First-principles data

Crystal, Space group, Case, Functional, Remark, Result
intermetallic SrMg₂Bi₂ (101̄1), P3̄m1, "Mg-terminated, with Bi beneath, from the bulk band edges", hybrid DFT (HSE06), -, surface electron affinity 2.73 eV
intermetallic Fe₈Co₂Ga, C2/m, -, DFT (r2SCAN), -, density 8.20 g/cm³; energy above competing phases 26 meV/atom; cohesive energy 4.62 eV/atom; states at Fermi level 0.46 per eV per atom
Mo4GaGeC2, P-6m2, "Zn substituting for Ge, 1 in 4", r2SCAN+SOC, -, density of states within about 0.4 eV of the Fermi level 0.525 states/eV per atom
intermetallic MgV₂Ga₄, I4/mmm, -, DFT (r2SCAN), "metallic, and in good metals electrons carry most of the heat", electronic thermal conductivity by Wiedemann Franz at 300 K 27 W/(m K); bulk over shear modulus 1.63; longitudinal sound speed 5.48 km/s; transverse sound speed 3.18 km/s; mean sound speed 3.53 km/s; Debye temperature 419 K; minimum lattice thermal conductivity 1.0 W/(m K)
PbLaFeSnO6, Pc, -, DFT (PBEsol), not the ground state, shear modulus (Hill average) 63.60 GPa; Young's modulus (Hill average) 168.7 GPa; largest spin moment on one atom 3.859 μB; Poisson's ratio (Hill average) 0.326; longitudinal speed of sound in a polycrystal 5.556 km/s; transverse speed of sound in a polycrystal 2.821 km/s
Ba₅CaTe₆ (barium calcium telluride), C2/m, "(131)-oriented surface, Te-terminated, with Ba₅CaTe₄ beneath, from the bulk band edges", hybrid DFT (HSE06), -, surface electron affinity 2.48 eV
RbScSnCl₆ (rubidium scandium tin chloride), P312, -, r2SCAN+rVV10, -, electron density of states mass 35 m_e; effective density of conduction states at 300 K 5.2e+21 per cm³; distance to the next conduction band 0.00 eV; hole mass 9.7 m_e; hole density of states mass 9.3 m_e; effective density of valence states at 300 K 7.1e+20 per cm³
Bi₂NiO₆ (bismuth nickel oxide), P4₂/mnm, "(001)-oriented surface, terminated by a half-occupied layer of NiO₂, with BiO₂ beneath", DFT (r2SCAN), -, outer atoms move out from slab middle (Ni) -0.18 Å
intermetallic VFeGa, I4mm, -, BLYP, -, volume 13.2 Å³ per atom
YGa2AlAs4, I-42m, -, DFT (r2SCAN), -, density 4.520 g/cm³; mean distance to the nearest neighbour 2.509 Å; lattice constant a 5.896 Å; lattice constant c 11.73 Å; mean distance from the Y site to its 4 nearest neighbours 2.755 Å
amorphous Ge₇Sb₂₅Te₆₈, -, -, r2SCAN+rVV10, a learned potential made the glass, harmonic heat capacity (100 K) 0.172 J/(g K); harmonic heat capacity (150 K) 0.188 J/(g K); harmonic heat capacity (200 K) 0.195 J/(g K); harmonic heat capacity (250 K) 0.198 J/(g K); harmonic heat capacity (300 K) 0.200 J/(g K); harmonic heat capacity (400 K) 0.202 J/(g K)
Na₂CeMnCl₈ (sodium cerium manganese chloride), P2/m, -, r2SCAN+U+rVV10, -, effective density of valence states at 300 K 1.9e+20 per cm³; distance to the next valence band of its spin 0.49 eV; distance to the valence top of the other spin 0.74 eV
SrLaGaSnO6, P21, -, DFT (r2SCAN), -, bulk modulus 171 GPa
Ag₂AuSb (silver gold antimonide), P4/mmm, -, DFT (r2SCAN), -, formation energy 0.04 eV per atom
Cd₂ZnSeTe₂, I4̄m2, -, PBEsol+D3, without LO-TO splitting, highest zone-center phonon frequency 192 cm⁻¹
Mo₃S₄ (molybdenum sulfide), R3̄, -, DFT (r2SCAN), -, mean on site force constant (Mo) 268 N/m; mean on site force constant (S) 172 N/m
YAgO2, P63/mmc, at 4 GPa, DFT (LDA), -, calculated band gap 2.82 eV
intermetallic LuCu₄Ga, Cmmm, -, DFT (LDA), -, formation energy -0.29 eV per atom
Ca₅(BO₃)₃F, Cm, "missing Ca atom, Wyckoff site 4b, x = 0.11, y = 0.38, z = 0.29, growth conditions minimizing the defect formation energy", r2SCAN with HSE06 band edges, -, formation energy with Fermi level in mid gap 0.24 eV
GdErAg₂S₄ (gadolinium erbium silver sulfide), Cmm2, -, DFT (r2SCAN), 4f levels left out, energy above hull 1 meV/atom; density 6.34 g/cm³; net moment without the 4f moments of Er 0.00 μB per formula unit
Li₃Nb₄VO₁₂ (lithium niobium vanadium oxide), P1, -, r2SCAN+U, -, states at the Fermi level per eV per atom of its element (Nb 4d) 0.84; states at the Fermi level per eV per atom of its element (V 3d) 0.14; states at the Fermi level per eV per atom of its element (O 2p) 0.045
Ge₇STe₆, R3̄m, constrained to the Sn₇STe₆ lattice, DFT (PBEsol), -, calculated band gap 0.61 eV
La3YAu4, P4/mmm, -, DFT (r2SCAN), -, permittivity at 633 nm (ε1) -4.5; permittivity at 633 nm (ε2) 15
PbAt2, R-3m, -, r2SCAN+rVV10, -, electron mass (in the ab plane) 0.19 m_e; electron mass (along c) 0.57 m_e